DFT results

Au$_{4}$CrMg$_{3}$ (I4/mmm, No. 139)
functional: SevenNet-l3i5 (machine-learned potential)
remark: not the ground state; doubtful: it relaxed to a cell whose proportions differ from the given one's by over 8%
formation energy: -0.40 eV per atom

Al$_{2}$C$_{3}$Nb (P2$_{1}$/c, No. 14)
functional: r²SCAN+rVV10
formation energy: -0.06 eV per atom

Br$_{2}$S$_{2}$SmY (Pmm2, No. 25)
functional: r²SCAN+rVV10
formation energy: -2.29 eV per atom

Pt2Ag3Au (P-3m1)
functional: r2SCAN
formation energy: -0.07 eV per atom